DFT results

We ran r2SCAN on Nb2RhPd (P4/mmm) and found that its PDOS(E_F) of niobium 4d orbitals per eV per atom of Nb is 1.07, its PDOS(E_F) of rhodium 4d orbitals per eV per atom of Rh is 0.49 and its PDOS(E_F) of palladium 4d orbitals per eV per atom of Pd is 0.32.
When Al5Pt4Sr2 (Fmmm) is calculated with r2SCAN, the PDOS(E_F) of strontium 4d orbitals per eV per atom of Sr is 0.32, the PDOS(E_F) of platinum 5d orbitals per eV per atom of Pt is 0.18 and the PDOS(E_F) of aluminum 3p orbitals per eV per atom of Al is 0.35.
We ran r2SCAN on IrNiTe6 (R-3) and found that its PDOS(E_F) of nickel 3d orbitals per eV per atom of Ni is 0.67, its PDOS(E_F) of iridium 5d orbitals per eV per atom of Ir is 0.52, its PDOS(E_F) of tellurium 5s orbitals per eV per atom of Te is 0.033 and its PDOS(E_F) of tellurium 5p orbitals per eV per atom of Te is 0.49.
When PbZnCa (P63/mmc) is calculated with r2SCAN, the PDOS(E_F) of calcium 3d orbitals per eV per atom of Ca is 0.092, the PDOS(E_F) of zinc 3d orbitals per eV per atom of Zn is 0.002, the PDOS(E_F) of lead 6s orbitals per eV per atom of Pb is 0.006 and the PDOS(E_F) of lead 6p orbitals per eV per atom of Pb is 0.060.
We ran r2SCAN on Ni2SrGe2 (I4/mmm) and found that its PDOS(E_F) of strontium 4d orbitals per eV per atom of Sr is 0.41, its PDOS(E_F) of nickel 3d orbitals per eV per atom of Ni is 0.69, its PDOS(E_F) of germanium 4s orbitals per eV per atom of Ge is 0.044 and its PDOS(E_F) of germanium 4p orbitals per eV per atom of Ge is 0.43.
We ran r2SCAN on FeMn2 (C2/c) and found that its PDOS(E_F) of manganese 3d orbitals per eV per atom of Mn is 0.44 and its PDOS(E_F) of iron 3d orbitals per eV per atom of Fe is 0.56.
We ran r2SCAN on Cu7Si2 (P-3m1) and found that its PDOS(E_F) of copper 3d orbitals per eV per atom of Cu is 0.089 and its PDOS(E_F) of silicon 3p orbitals per eV per atom of Si is 0.40.
When In4Mg2Ca3 (C2/m) is calculated with r2SCAN, the PDOS(E_F) of calcium 3d orbitals per eV per atom of Ca is 0.34, the PDOS(E_F) of indium 5s orbitals per eV per atom of In is 0.045 and the PDOS(E_F) of indium 5p orbitals per eV per atom of In is 0.29.
When NbTi4S8 (R-3m) is calculated with r2SCAN, the PDOS(E_F) of titanium 3d orbitals per eV per atom of Ti is 1.15, the PDOS(E_F) of niobium 4d orbitals per eV per atom of Nb is 0.71 and the PDOS(E_F) of sulfur 3p orbitals per eV per atom of S is 0.10.
When rock-salt PaN is calculated with r2SCAN, the PDOS(E_F) of protactinium 6d orbitals per eV per atom of Pa is 0.22, the PDOS(E_F) of protactinium 5f orbitals per eV per atom of Pa is 0.85 and the PDOS(E_F) of nitrogen 2p orbitals per eV per atom of N is 0.014.
We ran r2SCAN+rVV10 on PaY2Na3Se6 (C2/m) and found that its PDOS(E_F) of yttrium 4d orbitals per eV per atom of Y is 0.73, its PDOS(E_F) of protactinium 6d orbitals per eV per atom of Pa is 0.48, its PDOS(E_F) of protactinium 5f orbitals per eV per atom of Pa is 2.38 and its PDOS(E_F) of selenium 4p orbitals per eV per atom of Se is 0.056.
We ran r2SCAN on Au3BaSi (R3m) and found that its PDOS(E_F) of barium 5d orbitals per eV per atom of Ba is 0.45, its PDOS(E_F) of gold 5d orbitals per eV per atom of Au is 0.044 and its PDOS(E_F) of silicon 3p orbitals per eV per atom of Si is 0.19.
We ran r2SCAN on Rh2BaGe2 (I4/mmm) and found that its PDOS(E_F) of barium 5d orbitals per eV per atom of Ba is 0.17, its PDOS(E_F) of rhodium 4d orbitals per eV per atom of Rh is 0.20, its PDOS(E_F) of germanium 4s orbitals per eV per atom of Ge is 0.031 and its PDOS(E_F) of germanium 4p orbitals per eV per atom of Ge is 0.20.
When ZnIr2Mg6 (P42/mnm) is calculated with r2SCAN, the PDOS(E_F) of iridium 5d orbitals per eV per atom of Ir is 0.39 and the PDOS(E_F) of zinc 3d orbitals per eV per atom of Zn is 0.003.
When Ga2MnSc8 (Immm) is calculated with r2SCAN, the PDOS(E_F) of scandium 3d orbitals per eV per atom of Sc is 0.61, the PDOS(E_F) of manganese 3d orbitals per eV per atom of Mn is 0.20, the PDOS(E_F) of gallium 4s orbitals per eV per atom of Ga is 0.011 and the PDOS(E_F) of gallium 4p orbitals per eV per atom of Ga is 0.15.
When ZnPdYLa (Amm2) is calculated with r2SCAN, the PDOS(E_F) of lanthanum 5d orbitals per eV per atom of La is 1.48, the PDOS(E_F) of lanthanum 4f orbitals per eV per atom of La is 0.16, the PDOS(E_F) of yttrium 4d orbitals per eV per atom of Y is 1.18, the PDOS(E_F) of palladium 4d orbitals per eV per atom of Pd is 0.13 and the PDOS(E_F) of zinc 3d orbitals per eV per atom of Zn is 0.014.